First-principles data

## BaSrZnS3 (Pnma)
r²SCAN+rVV10 results
bulk modulus: 53 GPa